Calculated properties

r²SCAN+rVV10 run on Na₂MgIn₃Te₆ in R-3m finished: crystal density = 5.57 g cm⁻³, energy relative to competing phases = 74 meV/atom, atomisation energy per atom = 2.91 eV/atom, DOS at the Fermi level = 0.34 per eV per atom